Simulation summary

* MgCO<sub>3</sub> (10−14) (calcite structure)–Rh (111) interface: r2SCAN+rVV10 interfacial distance 2.29 angstrom
* SiO<sub>2</sub> (101) (α-cristobalite structure)–Cd (0001) interface: r2SCAN+rVV10 interfacial distance 2.92 angstrom
* PbF<sub>2</sub> (111) (fluorite structure)–Ag (111) interface: r2SCAN+rVV10 interfacial distance 2.46 angstrom
* ScPO<sub>4</sub> (100) (zircon structure)–Mo (110) interface: r2SCAN+rVV10 interfacial distance 2.03 angstrom
* W<sub>2</sub>C (111) (ζ-Fe2N structure)–Sc (0001) interface: r2SCAN+rVV10 interfacial distance 1.25 angstrom
* LaAlO<sub>3</sub> (10−14) (rhombohedral perovskite structure)–Na (110) interface: r2SCAN+rVV10 interfacial distance 1.72 angstrom
* N-terminated Ta<sub>2</sub>N (−12−11) (ε-Fe2N structure)–Al (001) interface: r2SCAN+rVV10 interfacial distance 0.99 angstrom
* Cu<sub>2</sub>O (111) (cuprite structure)–Ru (0001) interface: r2SCAN+rVV10 interfacial distance 2.06 angstrom
* Ga<sub>2</sub>O<sub>3</sub> (010) (β-gallia structure)–CuZn (110) interface: r2SCAN+rVV10 interfacial distance 2.11 angstrom
* Cr(110) on ZrO2(111) (baddeleyite structure): r2SCAN+rVV10 interfacial distance 1.52 angstrom
* ZrO<sub>2</sub> (100) (polar orthorhombic hafnia structure)–Cu (111) interface: r2SCAN+rVV10 interfacial distance 1.68 angstrom
* TeO<sub>2</sub> (101) (paratellurite structure)–Zr (0001) interface: r2SCAN+rVV10 (remark: the interface didn't stay intact) interfacial distance -0.74 angstrom